DFT results

r2SCAN predicts that hexagonal In4AuCo7 [#187] has a formation energy from the elements of 0.29 eV/atom. r2SCAN gives tetragonal AgCuTi2 [#99] a formation energy from the elements of -0.07 eV/atom. r2SCAN gives Ni3Pt [P2/m] a formation energy from the elements of -0.04 eV/atom. r2SCAN predicts that monoclinic ordered Ba0.75Sr0.25CaSi [#6] has a formation energy from the elements of -0.53 eV/atom. PBEsol gives tetragonal InCuAu2 [#123] a formation energy from the elements of -0.08 eV/atom. r2SCAN predicts that CsLaMo2O8 [P-3m1] has a formation energy from the elements of -2.60 eV/atom. HSEsol gives LuPd3 [Pm-3m] a formation energy from the elements of -1.05 eV/atom. r2SCAN gives orthorhombic MnCuBaSe3 [#63] a formation energy from the elements of -1.15 eV/atom. r2SCAN+rVV10 gives cubic Pt2Ba [#227] a formation energy from the elements of -0.86 eV/atom. r2SCAN+U gives monoclinic FeBaCs2I5F [#8] a formation energy from the elements of -1.74 eV/atom. PBEsol predicts that orthorhombic Ni2PtFe3 [#51] has a formation energy from the elements of -0.10 eV/atom. r2SCAN predicts that monoclinic La2BaF8 [#12] has a formation energy from the elements of -4.40 eV/atom. r2SCAN+rVV10 gives LiSn2O3(OH)3 [P1] a formation energy from the elements of -1.64 eV/atom. PBEsol gives orthorhombic Ir12Ta3Ge2 [#21] a formation energy from the elements of -0.50 eV/atom. r2SCAN gives Cu2MgO4 [I41/a] a formation energy from the elements of -1.28 eV/atom. PBEsol predicts that rhombohedral ordered Mg0.5Zn0.5S [#160] has a formation energy from the elements of -1.10 eV/atom. r2SCAN+rVV10 predicts that orthorhombic ZnBa2Se3 [#62] has a formation energy from the elements of -1.89 eV/atom. r2SCAN+U gives monoclinic VPO4·2H2O [#14] a formation energy from the elements of -1.85 eV/atom. HSE06 gives tetragonal In2CuAgS4 [#121] a formation energy from the elements of -0.58 eV/atom. r2SCAN predicts that Ca5Pt2Au2 [Cmce] has a formation energy from the elements of -0.87 eV/atom. r2SCAN+U predicts that triclinic Ga3MnO6 [#1] has a formation energy from the elements of -2.12 eV/atom. r2SCAN predicts that AgCdSeF [Pmma] has a formation energy from the elements of -0.96 eV/atom. r2SCAN+U predicts that monoclinic V2LiRb3F9 [#12] has a formation energy from the elements of -3.15 eV/atom. r2SCAN predicts that BaPtIn6 [P4/mmm] has a formation energy from the elements of -0.53 eV/atom.